Simulation summary

Calculations on Sn2Pd3Mg2 (R3m) with DFT (r2SCAN) yield a bulk modulus of 103 GPa.